Calculated properties

Crystal; Symmetry; System; Functional; Result
lithium metasilicate (Li2SiO3); Cmc2_1, no. 36; -; PBE0; magnetic moment 0.00 μB/atom
ZnSnO2; C2/m, no. 12; at 300 K; r2SCAN; "heat-carrier mean free path (median) 8.3 nm; median group velocity of heat-carrying phonons 1.8 km/s; median lifetime of heat-carrying phonons 4.4 ps"